DFT results

compound	space group	functional	Vzz at the Sr nucleus [×10²¹ V/m²]	Sr quadrupolar asymmetry parameter ηQ	Sr quadrupolar coupling constant CQ (absolute value) [MHz]	highest ν_NQR(Sr) [MHz]	Vzz at the Cu nucleus [×10²¹ V/m²]	Cu quadrupolar asymmetry parameter ηQ
orthorhombic SrCuAs₂	Cmcm	r²SCAN	1.75	0.13	12.9	2.14	1.80	0.66